Rb2MnNp3S8 (space group R3m) was studied in r2SCAN+rVV10, where its E<sub>form</sub> equals -1.63 eV atom⁻¹.
Within r²SCAN, Pd14AgGe (space group Amm2) is found to have an E<sub>form</sub> of -0.07 eV atom⁻¹.
Within HSE, B<sub>6</sub>FeO<sub>18</sub>Sr<sub>6</sub>Y(11-20) surface (space group No. 148) (outermost layer SrO, subsurface Sr, from the bulk band edges) is found to have a surface ionization potential of 4.96 eV.
Within r²SCAN, Ac<sub>3</sub>N<sub>11</sub>Si<sub>6</sub> (space group No. 59) is found to have a K<sub>0</sub> of 172 GPa.
Within r2SCAN+rVV10, K3ZnIn3Br8 (space group R-3m) is found to have a nearest-neighbour Zn–Br distance of 2.66 angstrom, a nearest-neighbour K–Br distance of 3.20 angstrom and a nearest-neighbour In–Br distance of 3.26 angstrom.
Within r2SCAN and r2SCAN+rVV10, F<sub>4</sub>SnSr (space group No. 129) is found to have a highest infrared-active longitudinal optical mode frequency of 480 1/cm.
Bi<sub>2</sub>Cl<sub>8</sub>Hg<sub>3</sub>S<sub>2</sub> (space group No. 12) (at a temperature of 300 K) was studied in r2SCAN+rVV10, where its median mean free path of heat-carrying phonons equals 14 nm, its median heat-carrier speed equals 1.3 km s⁻¹ and its thermal-conductivity-weighted median phonon lifetime equals 10 ps.
Within r²SCAN, Ge<sub>2</sub>IrZr<sub>6</sub> (space group No. 189) is found to have a reflectance at 450 nm of 50 %, a reflectance at 550 nm of 53 %, a reflectance at 633 nm of 53 % and a reflectance at 650 nm of 54 %.
Al<sub>3</sub>As<sub>5</sub>BGa (space group No. 160) ((0001) in-plane biaxial strain of +1.5%) was studied in HSE, where its out-of-plane strain normal to (0001) equals -0.659 %.
Within r2SCAN+DMFT at 600 K with no U on the anions, paramagnetic, BiO<sub>4</sub>Re (space group No. 63) is found to have a lowest plasmon energy (DMFT, best-conducting or mean polarization) of 1.93 eV.
CuPrSi (space group No. 194) was studied in r²SCAN, where its principal EFG component V<sub>zz</sub> at the Cu site equals 8.00 ×10²¹ V/m², its EFG asymmetry (Cu) equals 0.00, its magnitude of the Cu quadrupole coupling constant equals 42.5 MHz, its maximum copper nuclear quadrupole resonance (NQR) frequency equals 21.3 MHz, its principal EFG component V<sub>zz</sub> at the Si site equals -0.38 ×10²¹ V/m² and its EFG asymmetry (Si) equals 0.00.
Within r²SCAN, Mg<sub>6</sub>NiPt<sub>5</sub> (space group No. 65) is found to have a reflectance at 450 nm of 60 %, a reflectance at 550 nm of 63 %, a reflectance at 633 nm of 65 % and a reflectance at 650 nm of 65 %.
Within r2SCAN+U shifted to the HSE06 gap, Cl<sub>6</sub>MgNaTi (space group No. 15) is found to have a calculated onset–gap separation (E<sub>onset</sub> − E<sub>gap</sub>) of 0.18 eV, a direct optical absorption onset E<sub>onset</sub> at 10 μm⁻¹ of 4.61 eV, a direct absorption coefficient at 589 nm of 0.00 per μm and an ideal solar cell efficiency η (thickness L = 0.5 μm, direct absorption) of 2.3 %.
NiTi4(PO4)6 (space group R-3) was studied in r2SCAN+U, where its saturation magnetic polarisation J<sub>s</sub> equals 0.054 T.
C<sub>18</sub>F<sub>12</sub> (space group No. 15) was studied in HSE06+D3 (remark: doubtful: it relaxed to a cell whose proportions differ from the given one's by over 8%), where its volume equals 12.4 Å3/atom.
C<sub>2</sub>H<sub>6</sub>Hg (space group No. 14) was studied in HSE06+D3, where its calculated band gap equals 5.22 eV.
GaSiSrZn<sub>2</sub> (space group No. 107) (+1.6% axial strain in the [100] direction) was studied in HSE, where its lowest optical phonon frequency at Γ (imaginary shown as negative) equals 82.97 1/cm.
Within GGA-PBEsol, C<sub>4</sub>HfNbTa<sub>2</sub> (space group No. 10) is found to have a resistivity ρ at 300 K of 19.0 μΩ cm.
Au<sub>2</sub>CaGeS<sub>2</sub>Se<sub>2</sub> (space group No. 5) ((100) in-plane biaxial strain of +2.4%) was studied in r2SCAN+D3(BJ), where its effective mass of electrons equals 0.32 m_0.
Ta2MoCr (space group P4/mmm) was studied in r²SCAN, where its optical dielectric constant (real part, 633 nm) equals 1.9 and its dielectric loss factor ε″ at 633 nm wavelength equals 19.
Within G0W0 with spin-orbit coupling, Al<sub>2</sub>Au<sub>2</sub>Ba<sub>2</sub>O<sub>5</sub>Sr (space group No. 1) is found to have a calculated band gap of 0.63 eV.
Pt2Ag5 (space group C2/m) was studied in r²SCAN, where its NN Pt–Pt separation equals 2.78 angstrom, its nearest-neighbour Pt–Ag distance equals 2.81 angstrom and its NN Ag–Ag separation equals 2.83 angstrom.
HfIn<sub>3</sub>Sc<sub>2</sub>(110) surface (space group No. 123) (film 4.5 angstroms in thickness) was studied in GGA-PBEsol, where its DOS near E<sub>F</sub> (about ±0.2 eV) equals 1.384 states/eV per atom.
antifluorite rubidium monoxide (space group No. 225) (at a temperature of 300 K) was studied in r2SCAN+rVV10, where its upper cut-off frequency enclosing 50% of the integrated spectral thermal conductivity κ(ω) equals 56 1/cm and its upper cut-off frequency enclosing 90% of the integrated spectral thermal conductivity κ(ω) equals 108 1/cm.
trigonal Hf<sub>2</sub>N<sub>2</sub>S(0001) on a cubic BP(110) substrate was studied in r2SCAN+rVV10 with HSE06 band edges, where its valence band offset of Hf<sub>2</sub>N<sub>2</sub>S with respect to BP equals -1.10 eV and its conduction band offset of Hf<sub>2</sub>N<sub>2</sub>S with respect to BP equals -1.30 eV.
Within HSE06 with spin–orbit coupling, electrons in TiSnO4 (space group I-4m2) is found to have a Seebeck coefficient at 900 K and a carrier concentration of 1e+18 cm⁻³ of -696 uV/K, a Seebeck coefficient at 900 K and a carrier concentration of 1e+19 cm⁻³ of -498 uV/K, a Seebeck coefficient at 900 K and a carrier concentration of 1e+20 cm⁻³ of -300 uV/K and a Seebeck coefficient at 900 K and a carrier concentration of 1e+21 cm⁻³ of -109 uV/K.
Within r²SCAN, Ca<sub>2</sub>IrO<sub>4</sub> (space group No. 189) is found to have a density of states at the Fermi level with spin-orbit coupling of 0.27 per eV per atom and an E<sub>coh</sub> (SOC) of 5.39 eV atom⁻¹.
Within HSE, HfO<sub>2</sub>S<sub>2</sub>Zr (space group No. 99) is found to have a calculated band gap of 1.76 eV.
Within LDA, Rb2N2F (space group C2/m) is found to have a DOS near E<sub>F</sub> (about ±0.4 eV) of 0.366 states/eV per atom.
Within r2SCAN with HSE06 band edges, F<sub>O</sub> in 3R-CuO<sub>2</sub>Rh (optimal growth conditions for forming the defect) (remark: further charges may be stable) is found to have a formation energy at the VBM for charge state +1 of 0.66 eV, a formation energy at the VBM for charge state 0 of 2.24 eV and a formation energy at the VBM for charge state -1 of 3.37 eV.
Within mBEEF, BTi<sub>2</sub> (space group No. 12) is found to have an E<sub>form</sub> of -0.53 eV atom⁻¹.
Within r²SCAN, B<sub>6</sub>GdNi<sub>12</sub> (space group No. 166) is found to have a magnitude of the B quadrupole coupling constant of 0.581 MHz and a maximum boron nuclear quadrupole resonance (NQR) frequency of 0.300 MHz.